DFT results

monoclinic NbKS3 [P2_1/m] / r2SCAN+rVV10 / Nb–S nearest-neighbor distance 2.21 Å / K–S nearest-neighbor distance 3.25 Å
cubic Zn4Pd4Sr3 [I-43m] / r2SCAN / Pd–Zn nearest-neighbor distance 2.45 Å / Sr–Zn nearest-neighbor distance 3.22 Å
YbFeTeO6 [P-31c] / r2SCAN+U / Te–O nearest-neighbor distance 1.93 Å / Fe–O nearest-neighbor distance 2.02 Å / Yb–O nearest-neighbor distance 2.27 Å
orthorhombic BiCa2BaNa3Sb2 [Amm2] / r2SCAN+rVV10 / Na–Bi nearest-neighbor distance 3.05 Å / Na–Sb nearest-neighbor distance 3.07 Å / Ca–Bi nearest-neighbor distance 3.38 Å / Na–Ba nearest-neighbor distance 3.54 Å
monoclinic InLaBaS4 [P2_1/m] / r2SCAN+rVV10 / In–S nearest-neighbor distance 2.41 Å / La–S nearest-neighbor distance 2.90 Å / Ba–S nearest-neighbor distance 3.02 Å
monoclinic C14H12N2O10Zn [P2_1/c] / r2SCAN+rVV10 / H–O nearest-neighbor distance 0.98 Å / H–C nearest-neighbor distance 1.08 Å / C–O nearest-neighbor distance 1.24 Å / N–C nearest-neighbor distance 1.33 Å / shortest C–C bond length 1.38 Å / N–Zn nearest-neighbor distance 2.05 Å
Ba4Sn3O10 [I4/mmm] / r2SCAN / Sn–O nearest-neighbor distance 2.06 Å / Ba–O nearest-neighbor distance 2.66 Å
tetragonal Cu3MgY2Ge4 [P-4m2] / r2SCAN / Cu–Ge nearest-neighbor distance 2.34 Å / Mg–Ge nearest-neighbor distance 2.59 Å / Y–Ge nearest-neighbor distance 3.11 Å
monoclinic Al2SrBa2P4 [C2/m] / r2SCAN+rVV10 / Al–P nearest-neighbor distance 2.31 Å / Sr–P nearest-neighbor distance 3.00 Å / Ba–P nearest-neighbor distance 3.21 Å
monoclinic MoAgRbO4 [P2_1/m] / r2SCAN / Mo–O nearest-neighbor distance 1.77 Å / Ag–O nearest-neighbor distance 2.25 Å / Rb–O nearest-neighbor distance 2.87 Å
orthorhombic CdFr2Se2 [Ibam] / r2SCAN+rVV10 / Cd–Se nearest-neighbor distance 2.69 Å / Fr–Se nearest-neighbor distance 3.71 Å
tetragonal MoY2SiO8 [I-4] / r2SCAN / Si–O nearest-neighbor distance 1.66 Å / Mo–O nearest-neighbor distance 1.78 Å / Y–O nearest-neighbor distance 2.30 Å
chalcopyrite AgGaSe2 [I-42d] / r2SCAN+rVV10 / Ga–Se nearest-neighbor distance 2.41 Å / Ag–Se nearest-neighbor distance 2.63 Å
rhombohedral FeSr3NaO6 [R-3c] / r2SCAN+U / Fe–O nearest-neighbor distance 1.90 Å / Na–O nearest-neighbor distance 2.34 Å / Sr–O nearest-neighbor distance 2.54 Å
orthorhombic CoFe5Hf6 [Immm] / r2SCAN / Hf–Fe nearest-neighbor distance 2.70 Å / Hf–Co nearest-neighbor distance 2.73 Å
Fr3Ni2F7 [I4/mmm] / r2SCAN+U / Ni–F nearest-neighbor distance 1.96 Å / Fr–F nearest-neighbor distance 3.01 Å
monoclinic Sn5BiSe6 [C2/m] / r2SCAN+rVV10 / Sn–Se nearest-neighbor distance 2.96 Å / Bi–Se nearest-neighbor distance 2.98 Å
NaNiIrO4 [Imma] / r2SCAN+U / Ir–O nearest-neighbor distance 1.92 Å / Ni–O nearest-neighbor distance 2.04 Å / Na–O nearest-neighbor distance 2.19 Å
rhombohedral InAuO2 [R-3m] / r2SCAN / Au–O nearest-neighbor distance 2.05 Å / In–O nearest-neighbor distance 2.18 Å
orthorhombic SnY4GeC [Cmcm] / r2SCAN / Y–C nearest-neighbor distance 2.37 Å / Y–Ge nearest-neighbor distance 3.06 Å / Y–Sn nearest-neighbor distance 3.08 Å
Rb3TlNp3S8 [R-3m] / r2SCAN+rVV10 / Np–S nearest-neighbor distance 2.69 Å / Tl–S nearest-neighbor distance 3.01 Å / Rb–S nearest-neighbor distance 3.28 Å
orthorhombic Ga5Rh6Sc [Cmmm] / r2SCAN / Rh–Ga nearest-neighbor distance 2.57 Å / Sc–Rh nearest-neighbor distance 2.67 Å
Rb2MgHf2O6 [R-3] / r2SCAN / Hf–O nearest-neighbor distance 2.06 Å / Mg–O nearest-neighbor distance 2.15 Å / Rb–O nearest-neighbor distance 2.86 Å
orthorhombic PHF2 [P2_12_12_1] / r2SCAN+rVV10 / P–H nearest-neighbor distance 1.42 Å / P–F nearest-neighbor distance 1.60 Å